Computed values

| Formula | Space group | Method | Mean electron effective mass [m_e] |
|---|---|---|---|
| GaGeO3 | #162 | DFT (PBEsol) | 0.27 |